First-principles data

Al2ZrN2 in No. 166
functional: rVV10
volume of the conventional unit cell (hexagonal axes): 179.7 Å³
number of atoms in the cell: 15
volume per atom: 11.98 Å³

BaGaSiH in No. 156
functional: r²SCAN
volume of the conventional unit cell (Z = 1): 83.04 Å³

RaSeO3 in No. 11
functional: r²SCAN
volume of the conventional unit cell: 187.7 Å³
number of atoms in the cell: 10

Sr3SbAs2 in No. 189
functional: r2SCAN+rVV10
volume of the conventional unit cell (12 atoms): 393.2 Å³

PaPt3Ge in No. 129
functional: r²SCAN
volume of the conventional unit cell (10 atoms): 185.3 Å³

MnFePd6 in No. 123
functional: GGA-PBEsol
volume of the conventional unit cell: 113.0 Å³
number of formula units Z: 1

Rb2TeBr6 in I4/m
functional: GGA-PBEsol
volume of the conventional unit cell: 617.7 Å³
number of atoms in the cell: 18

Hf6C5 in No. 12
functional: PET-OMAD-S (machine-learned potential)
volume of the conventional unit cell: 295.6 Å³
number of formula units Z: 2
volume per atom: 13.43 Å³

CaZnSn in P63/mmc
functional: r²SCAN
volume of the conventional unit cell: 150.5 Å³
number of atoms in the cell: 6

PdTe in Fm-3m
functional: r²SCAN
volume of the conventional unit cell (8 atoms): 172.7 Å³

WNb2Cr2N5 in No. 44
functional: MACE-MPA-0 (machine-learned potential)
volume of the conventional unit cell: 200.6 Å³
number of formula units Z: 2

Ba2ZnIn7 in No. 115
functional: r²SCAN
volume of the conventional unit cell (Z = 1): 291.1 Å³
volume per atom: 29.11 Å³

Ni3In2Sb2 in No. 12
functional: GGA-PBE
volume of the conventional unit cell: 258.3 Å³
number of atoms in the cell: 14

Ca2Pb3O8 in No. 12
functional: HSE06
volume of the conventional unit cell (26 atoms): 395.1 Å³
volume per atom: 15.20 Å³

SnZnS2 in No. 166
functional: LDA
volume of the conventional unit cell (hexagonal axes, Z = 6): 555.0 Å³
volume per atom: 23.12 Å³

half-Heusler ZrNiSn in F-43m
functional: r²SCAN
volume of the conventional unit cell (Z = 4): 228.6 Å³

PdCd3 in No. 221
functional: GGA-PBEsol
volume of the conventional unit cell: 71.82 Å³
number of atoms in the cell: 4

NASICON-type Na3Sc2(PO4)3 in No. 15
functional: r²SCAN
volume of the conventional unit cell: 1014 Å³
number of atoms in the cell: 80

CoBO3 in No. 14
functional: r²SCAN
volume of the conventional unit cell (40 atoms): 306.8 Å³

Co3Pt4Cu5 in No. 156
functional: HSE12s
remark: doubtful: the cell isn't fully relaxed
volume of the conventional unit cell: 164.1 Å³
number of formula units Z: 1
volume per atom: 13.67 Å³

Hg5Ga2Ge2Se11 in P1
functional: r²SCAN
volume of the conventional unit cell: 558.4 Å³
number of formula units Z: 1

Tl3VSe4 in I-43m
functional: HSE06
volume of the conventional unit cell: 487.7 Å³
number of atoms in the cell: 16

InGa2AlO6 in No. 146
functional: SevenNet-l3i5 (machine-learned potential)
volume of the conventional unit cell (hexagonal axes, 30 atoms): 314.2 Å³

Y3NiCu2Al3 in No. 189
functional: r²SCAN
volume of the conventional unit cell (Z = 1): 168.7 Å³